DFT results

DFT-PBEsol predicts that cubic GaP has a volume of the conventional unit cell of 160.6 Å³ and a number of formula units Z of 4.